DFT results

Formula	Space group	Case	Theory	Remark	Result
Ga$_{0.52}$Zn$_{0.48}$O$_{1.26}$ glass	-	-	r²SCAN with HSE06's shift	a learned potential made the glass	refractive index at 633 nm 1.926
BaCr$_4$S$_7$	P2$_1$/c, No. 14	for T = 600 K	DFT (r2SCAN)	-	cubic forces at classical thermal displacements percent of harmonic 24; four phonon percent of heat carrying phonons scattering 23; tunnelling percent of conductivity 43
GdY$_3$V$_4$O$_{16}$	C222, No. 21	-	DFT (r2SCAN)	-	field gradient Vzz (Gd) 6.69 ×10²¹ V/m²; field gradient's asymmetry (Gd) 0.17; quadrupole coupling size (Gd) 206 MHz; highest NQR line (Gd) 103 MHz
P$\bar{4}$m2 InGaSb$_2$(100) [zincblende (110)]/Fm$\bar{3}$m Rb$_2$O(100) interface	-	-	r²SCAN+rVV10	-	work of separation 0.32 J/m²; shortest distance across 3.67 Å; interface dipole 2.73 eV
BaPr2MnS5	I4/mcm	at 300 K	DFT (r2SCAN)	-	lattice thermal conductivity (a) 1.3 W/(m K); lattice thermal conductivity (b) 1.3 W/(m K); lattice thermal conductivity (c) 1.1 W/(m K)
Si$_{0.79}$P$_{0.15}$Al$_{0.06}$O$_{2.045}$ glass	-	-	r²SCAN+rVV10	a learned potential made the glass; the cells have voids	harmonic heat capacity (100 K) 0.259 J/(g K); harmonic heat capacity (150 K) 0.409 J/(g K); harmonic heat capacity (200 K) 0.536 J/(g K); harmonic heat capacity (250 K) 0.642 J/(g K); harmonic heat capacity (300 K) 0.733 J/(g K); harmonic heat capacity (400 K) 0.872 J/(g K)
Rh2CoPtAl4	R-3m	+2% biaxial strain in the (0001) plane	DFT (PBEsol)	-	strain normal to the (0001) plane -1.238 %
Fe$_2$NiSi	I4/mmm, No. 139	-	r²SCAN + SOC	-	orbital moments (spins along c, Ni) 0.016 μB; orbital moments (spins along a, Ni) 0.022 μB
α-triphosphorus pentanitride	C2/c, No. 15	N$_\text{i}$ defect	r²SCAN with HSE06 band edges	further charges may be stable	transition level above valence band (+1/0) 1.83 eV; transition level below conduction band (+1/0) 3.22 eV; transition level above valence band (0/-1) 2.67 eV; transition level below conduction band (0/-1) 2.39 eV; transition level above valence band (-1/-3) 2.73 eV; transition level below conduction band (-1/-3) 2.32 eV
LiVPtZn	F$\bar{4}$3m, No. 216	-	DFT (PBEsol)	-	longitudinal speed of sound in a polycrystal 5.017 km/s; transverse speed of sound in a polycrystal 2.665 km/s; elastic Debye temperature 375.9 K
CaCd3Se4	P-43m	(110) surface	r²SCAN+rVV10	-	surface energy 0.49 J/m²
ZnIn$_2$TeSe$_3$	P1, No. 1	-	HSE06 + SOC	-	undoped Seebeck coefficient (900 K) -480 μV/K